{"compound": "tetragonal Ni3Ta2", "space_group": "P4/nmm, No. 129", "method": "r2SCAN+rVV10", "net moment [μB per atom]": 0.00}
{"compound": "trigonal SnGa5Sm3O14", "space_group": "P3, No. 143", "method": "r²SCAN", "remark": "4f moments left out", "net moment [μB per atom]": 0.00}
{"compound": "orthorhombic VScO4", "space_group": "Cmcm, No. 63", "method": "r²SCAN", "net moment [μB per atom]": 0.00}
{"compound": "orthorhombic AlCuCa2C2", "space_group": "Ibam, No. 72", "method": "r2SCAN+rVV10", "net moment [μB per atom]": 0.00}
{"compound": "cubic SnCuLu", "space_group": "F-43m, No. 216", "method": "r²SCAN", "net moment [μB per atom]": 0.00}
{"compound": "cubic GaSrLiH6", "space_group": "F-43m, No. 216", "method": "r2SCAN+rVV10", "net moment [μB per atom]": 0.00}
{"compound": "orthorhombic MoBiSbO6", "space_group": "Pca2_1, No. 29", "method": "r²SCAN", "net moment [μB per atom]": 0.00}
{"compound": "tetragonal NH4SnI5", "space_group": "P-42m, No. 111", "method": "r²SCAN", "net moment [μB per atom]": 0.00}
{"compound": "hexagonal Bi3SrBa3K", "space_group": "P6_322, No. 182", "method": "r2SCAN+rVV10", "net moment [μB per atom]": 0.00}
{"compound": "Ca2PCl", "space_group": "R-3m", "method": "r2SCAN+rVV10", "net moment [μB per atom]": 0.00}
{"compound": "tetragonal Ta2MnO6", "space_group": "P4_2/mnm, No. 136", "method": "PBE+U", "net moment [μB per atom]": 0.56}
{"compound": "tetragonal In2AcLa5", "space_group": "I4/mmm, No. 139", "method": "r²SCAN", "net moment [μB per atom]": 0.00}
{"compound": "CdI3", "space_group": "Pmmn", "method": "r2SCAN+rVV10", "net moment [μB per atom]": 0.00}
{"compound": "orthorhombic PbGe2Se3", "space_group": "Ama2, No. 40", "method": "r2SCAN+rVV10", "net moment [μB per atom]": 0.00}
{"compound": "cubic PdRhTiSc", "space_group": "F-43m, No. 216", "method": "r²SCAN", "net moment [μB per atom]": 0.00}
{"compound": "trigonal ZrYN2Cl", "space_group": "P3m1, No. 156", "method": "GGA-PBE", "net moment [μB per atom]": 0.00}